Within r²SCAN, LiAuF4 (C2/m) is found to have a unit cell volume (12 atoms) of 155.5 Å³.